Computed values

- hexagonal C40 titanium disilicide: DFT-r2SCAN thermal pressure coefficient along the a axis at 300 K 4.2 MPa/K, thermal pressure slope ∂Pth/∂T along b at 300 K 4.2 MPa/K, ∂Pc/∂T at constant strain at 300 K 4.2 MPa/K